formula, space group, functional, result
YAuGe, P6_3mc, DFT (PBEsol), unit-cell volume (Z = 2) 121.7 Å³
WP, P-6m2, DFT (PBEsol), unit-cell volume 28.59 Å³; number of atoms in the cell 2
ZrTaSi2, Pmmn, DFT (PBEsol), unit-cell volume (Z = 2) 133.5 Å³
CoCuSn2, P-3m1, DFT (PBE), unit-cell volume 74.24 Å³; number of atoms in the cell 4; volume per atom 18.56 Å³
VRu8Si7, Pm-3m, r2SCAN meta-GGA, unit-cell volume 199.5 Å³; number of formula units Z 1
C, Fd-3m, DFT-LDA, unit-cell volume 44.28 Å³; number of atoms in the cell 8
In4Bi2SeS, I-4m2, SevenNet-0 (machine-learned potential), unit-cell volume (16 atoms) 447.9 Å³
LiInTe2, P4/mmm, MACE-MPA-0 (machine-learned potential), unit-cell volume (4 atoms) 113.5 Å³; volume per atom 28.38 Å³
Nb2Ru2CN, Imma, DFT (PBEsol), unit-cell volume (24 atoms) 285.6 Å³
C14H24N2NiO15P4, C2/c, r²SCAN+rVV10, unit-cell volume (Z = 4) 2199 Å³
CrVO3(OH), Pc, r²SCAN+U, unit-cell volume (Z = 2) 122.4 Å³
ZrPt2Si2, P4/nmm, r2SCAN meta-GGA, unit-cell volume (10 atoms) 161.4 Å³
V2Ir3Ag, P4/mmm, r2SCAN meta-GGA, unit-cell volume (Z = 1) 87.11 Å³
Zn2GaPN4, I-4, AM05, unit-cell volume (Z = 2) 170.2 Å³
Y2Zr2GeSi, P4mm, r2SCAN meta-GGA, unit-cell volume (6 atoms) 138.3 Å³; volume per atom 23.05 Å³
Pd5Au4Ag2, P-1, DFT (PBEsol), unit-cell volume 173.2 Å³; number of atoms in the cell 11; volume per atom 15.75 Å³
W2SiP, P4mm, HSE12s, unit-cell volume 54.78 Å³; number of formula units Z 1; volume per atom 13.69 Å³
Ta4V2Ge5, Ibam, DFT (PBEsol), unit-cell volume 668.1 Å³; number of atoms in the cell 44
GaNbO4, I-4, WC, unit-cell volume (12 atoms) 287.7 Å³
LiMnO2, Pmmn, r²SCANh, unit-cell volume 72.64 Å³; number of atoms in the cell 8
Sc3LaB, Pm-3m, MACE-MPA-0 (machine-learned potential), unit-cell volume (5 atoms) 113.1 Å³
RuPtGaGe, F-43m, MACE-MPA-0 (machine-learned potential), unit-cell volume 233.2 Å³; number of formula units Z 4
ScIn2, Pnma, r2SCAN meta-GGA, unit-cell volume 275.3 Å³; number of atoms in the cell 12
CrPd14Al, P4/mmm, r2SCAN meta-GGA, unit-cell volume 236.0 Å³; number of formula units Z 1; volume per atom 14.75 Å³